PdAl2 in No. 62 by r2SCAN => elastic constant (C11) 128 GPa, elastic constant (C12) 127 GPa, elastic constant (C13) 74.8 GPa, elastic constant (C22) 262 GPa, elastic constant (C23) 102 GPa, elastic constant (C33) 236 GPa
V4Rh in No. 12 by r2SCAN => elastic constant (C44) 80.3 GPa, elastic constant (C55) 88.3 GPa, elastic constant (C66) 85.5 GPa, elastic constant (C15) 4.9 GPa, elastic constant (C25) 0.2 GPa, elastic constant (C35) -2.4 GPa
MgAg2Zn10 in No. 69 by r2SCAN => elastic constant (C44) 55.9 GPa, elastic constant (C55) 9.9 GPa, elastic constant (C66) 34.6 GPa
InGaSnO5 in P2/m by r2SCAN => elastic constant (C11) 209 GPa, elastic constant (C12) 114 GPa, elastic constant (C13) 113 GPa, elastic constant (C22) 348 GPa, elastic constant (C23) 115 GPa, elastic constant (C33) 217 GPa
TiMnAu6 in No. 12 by r2SCAN => elastic constant (C44) 44.5 GPa, elastic constant (C55) 31.1 GPa, elastic constant (C66) 59.2 GPa, elastic constant (C15) -16.5 GPa, elastic constant (C25) 4.9 GPa, elastic constant (C35) 16.3 GPa
Ca2Fe2O5 in Ima2 by r²SCAN+U => elastic constant (C11) 207 GPa, elastic constant (C12) 109 GPa, elastic constant (C13) 89.9 GPa, elastic constant (C22) 241 GPa, elastic constant (C23) 81.4 GPa, elastic constant (C33) 224 GPa
La2RhPd in No. 38 by r2SCAN => elastic constant (C11) 93.2 GPa, elastic constant (C12) 70.3 GPa, elastic constant (C13) 76.2 GPa, elastic constant (C22) 103 GPa, elastic constant (C23) 53.0 GPa, elastic constant (C33) 93.4 GPa
Bi6HfO8(PO4)2 in No. 5 by r2SCAN => elastic constant (C11) 86.9 GPa, elastic constant (C12) 24.7 GPa, elastic constant (C13) 45.5 GPa, elastic constant (C22) 159 GPa, elastic constant (C23) 30.0 GPa, elastic constant (C33) 129 GPa
LaYTe3 in No. 63 by r²SCAN+rVV10 => elastic constant (C11) 95.5 GPa, elastic constant (C12) 35.3 GPa, elastic constant (C13) 33.6 GPa, elastic constant (C22) 72.5 GPa, elastic constant (C23) 40.9 GPa, elastic constant (C33) 89.3 GPa
In2Ga4Sn3 in No. 12 by r2SCAN => elastic constant (C11) 65.3 GPa, elastic constant (C12) 43.4 GPa, elastic constant (C13) 39.6 GPa, elastic constant (C22) 69.3 GPa, elastic constant (C23) 37.3 GPa, elastic constant (C33) 82.5 GPa
MgScHfS4 in No. 74 by r2SCAN => elastic constant (C11) 120 GPa, elastic constant (C12) 54.1 GPa, elastic constant (C13) 66.9 GPa, elastic constant (C22) 123 GPa, elastic constant (C23) 70.9 GPa, elastic constant (C33) 109 GPa
Sc3MnGa2 in No. 65 by r2SCAN => elastic constant (C44) 68.3 GPa, elastic constant (C55) 69.2 GPa, elastic constant (C66) 18.5 GPa
La2AsP in R-3m by r²SCAN+rVV10 => elastic constant (C11) 133 GPa, elastic constant (C12) 39.3 GPa, elastic constant (C13) 52.0 GPa, elastic constant (C33) 121 GPa, elastic constant (C44) 59.7 GPa, elastic constant (C14) 17.8 GPa
stannite-type Cu2CoSiS4 by r²SCAN and PBEsol+U => elastic constant (C11) 121 GPa, elastic constant (C12) 76.3 GPa, elastic constant (C13) 70.5 GPa, elastic constant (C33) 121 GPa, elastic constant (C44) 49.9 GPa, elastic constant (C66) 55.6 GPa
ordered Ge0.3125Si0.6875 in No. 1 by r2SCAN => elastic constant (C45) 11.5 GPa, elastic constant (C46) -5.0 GPa, elastic constant (C56) -1.9 GPa
Sr2AlIrO6 in No. 225 by r2SCAN => elastic constant (C11) 316 GPa, elastic constant (C12) 126 GPa, elastic constant (C44) 106 GPa